Computed values

| Crystal | Space group | Case | Functional | HSE06 hole effective mass along the lightest direction [m_e] | Maximum effective mass of holes over all directions with the HSE06 hybrid functional [m_e] | Assured HSE06 hole DOS effective mass [m_e] | Nv*K* for holes (HSE06) | Assured hole complexity factor calculated with the HSE06 hybrid functional | Minimum vertical separation between the two highest valence bands near the VBM (HSE06) [eV] |
|---|---|---|---|---|---|---|---|---|---|
| lanthanum tungsten nitride LaWN3 | R3c, No. 161 | carriers: holes | HSE06 hybrid DFT | 1.33 | 1.34 | 3.06 | 3.5 | 3.5 | 0.63 |